Simulation summary

r²SCAN, for the best-conducting or the mean polarisation gives Y$_{4}$As$_{3}$S [I4/mmm] a lowest plasmon energy for the electric field along the most conductive direction or averaged over directions of 1.22 eV.